{"formula": "WSb2O6", "sg": "P-1", "case": "N on O's site, site 2i at 0.02 0.74 0.94, in the growth that favours it most", "xc": "r2SCAN with HSE06 band edges", "formation energy with Fermi level at valence band top (charge +3) [eV]": 0.85, "formation energy with Fermi level at valence band top (charge +2) [eV]": 1.22, "formation energy with Fermi level at valence band top (charge -1) [eV]": 3.73}
{"formula": "rhombohedral ScWN3", "sg": "#161", "case": "C incorporated on the N sublattice (CN), chemical potential limit: equilibrium with host decomposition phases", "xc": "r2SCAN with HSE06 band edges", "remark": "further charges may be stable", "formation energy with Fermi level at valence band top (charge +3) [eV]": -1.75, "formation energy with Fermi level at valence band top (charge +1) [eV]": 1.89, "formation energy with Fermi level at valence band top (charge 0) [eV]": 4.05, "formation energy with Fermi level at valence band top (charge -1) [eV]": 5.12}
{"formula": "La(CN2)F", "sg": "Cmcm", "case": "N vacancy, in equilibrium with the phases into which the crystal would decompose", "xc": "r2SCAN with HSE06 band edges", "formation energy with Fermi level at valence band top (charge +1) [eV]": -1.23, "formation energy with Fermi level at valence band top (charge 0) [eV]": 2.08, "formation energy with Fermi level at valence band top (charge -1) [eV]": 5.59, "formation energy with Fermi level at valence band top (charge -2) [eV]": 9.14, "formation energy with Fermi level at valence band top (charge -3) [eV]": 13.14}
{"formula": "trigonal Sr3P6O6N8", "sg": "#147", "case": "C incorporated on the O sublattice (CO), chemical potential limit: equilibrium with host decomposition phases", "xc": "r2SCAN with HSE06 band edges", "formation energy with Fermi level at valence band top (charge +2) [eV]": 2.22, "formation energy with Fermi level at valence band top (charge +1) [eV]": 3.10, "formation energy with Fermi level at valence band top (charge -1) [eV]": 7.42, "formation energy with Fermi level at valence band top (charge -2) [eV]": 11.01}